Within DFT-r2SCAN, Y₃GeC (Pm-3m) is found to have a crystallographic density D_x of 5.24 g/cm³, an energy above the convex hull of competing phases of 49 meV per atom, a cohesive energy E_c of 5.43 eV/atom and a N(E_F) of 0.43 per eV per atom.
Within DFT-PBE, the (11-20) surface of In2CS (R3m) (5.7 Å film) is found to have a calculated band gap of 0.4 eV.